At the PBEsol level, Mg$_3$Sr (Fm$\bar{3}$m, #225) shows a frequency of the lowest Γ-point optical mode (negative values denote imaginary frequencies) of 152.2 cm^-1, a mean coefficient of linear thermal expansion at room temperature of 26.92 ppm/K, a mean Gruneisen parameter ⟨γ⟩ (300 K) of 1.559, an isobaric heat capacity C$_p$ at room temperature of 100.96 J/(mol K) and a S at 298.15 K of 151.92 J/(mol K).